First-principles data

Within r2SCAN+D4, LaSb3Se6 (space group Pmc21) is found to have a volume of the unit cell of 562.8 Å³ and a number of atoms in the cell of 20. Cs3Rb2AuSb2 (space group R-3m) was studied in BEEF-vdW, where its cell volume (hexagonal axes, Z = 3) equals 1121 Å³. Within r2SCAN+rVV10, La4Te2S3 (space group Cmce) is found to have a conventional cell volume (Z = 4) of 1003 Å³. SrAu2(SO4)4 (space group C2/c) was studied in DFT (r2SCAN), where its cell volume V equals 1475 Å³ and its number of atoms in the cell equals 92. Within r2SCAN+U, K2MnV2O7 (space group P-421m) is found to have a volume of the conventional unit cell of 409.4 Å³ and a number of formula units Z of 2. Within DFT (r2SCAN), AlPd6Te (space group P4/mmm) is found to have a unit-cell volume of 124.8 Å³ and a number of formula units Z of 1. Within DFT (r2SCAN), MgAg2TiS4 (space group I-4) is found to have a unit cell volume (16 atoms) of 363.2 Å³. La3Ni6Zn5 (space group Immm) was studied in DFT (r2SCAN), where its cell volume V equals 472.1 Å³ and its number of formula units Z equals 2. Ge2Si3 (space group Cm) was studied in DFT-PBE, where its volume of the unit cell equals 434.4 Å³ and its number of formula units Z equals 4. SnSiGe2 (space group P3m1) was studied in HISS, where its unit-cell volume (12 atoms) equals 293.3 Å³. LuIn24Al7N32 (space group P1) was studied in r2SCANh, where its volume of the conventional unit cell equals 910.7 Å³ and its number of atoms in the cell equals 64. Within DFT (r2SCAN), Na4Mn4P3N (space group Pmmn) is found to have a unit cell volume of 427.7 Å³ and a number of formula units Z of 2. Ag2HgGeSe4 (space group I-42m) was studied in r2SCAN+rVV10, where its unit cell volume (Z = 2) equals 418.7 Å³ and its volume per atom equals 26.17 Å³. Within SevenNet-0 (machine-learned potential), Pt2CuAl (space group Pmmm) is found to have a unit cell volume of 56.47 Å³, a number of formula units Z of 1 and a volume per atom of 14.12 Å³. Within HSE06+D3, NaSnF3 (space group R3c) is found to have a volume of the unit cell (hexagonal axes, 30 atoms) of 493.8 Å³ and a volume per atom of 16.46 Å³. Within DFT (r2SCAN), Ta4Co4Ir5 (space group I4/m) is found to have a volume of the unit cell (Z = 2) of 374.1 Å³. Within DFT (r2SCAN), La2Pt2Pd4B (space group I4/mmm) is found to have a cell volume of 315.9 Å³ and a number of atoms in the cell of 18. AgInSn2 (space group P4/mmm) was studied in PET-MAD-S 1.6 (machine-learned potential), where its unit cell volume (Z = 1) equals 96.01 Å³. Within DFT-PBEsol, Cs3F2Br (space group P-3m1) is found to have a cell volume V (Z = 1) of 190.6 Å³ and a volume per atom of 31.77 Å³. Within DFT-PBEsol, MoNb2AlC3 (space group R3m) is found to have a volume of the conventional unit cell (hexagonal axes) of 241.4 Å³ and a number of atoms in the cell of 21. In2SSe2 (space group Cm) was studied in DFT-PBEsol, where its unit-cell volume equals 276.0 Å³ and its number of atoms in the cell equals 10. Within hybrid DFT (HSE06), Hf2TaO5N (space group P-1) is found to have a unit-cell volume of 404.6 Å³ and a number of formula units Z of 4. Within DFT (LDA), 1T-PdSe2 is found to have a unit cell volume (Z = 1) of 56.79 Å³. CoFe (space group Pm-3m) was studied in DFT (LDA), where its cell volume equals 21.10 Å³, its number of formula units Z equals 1 and its volume per atom equals 10.55 Å³.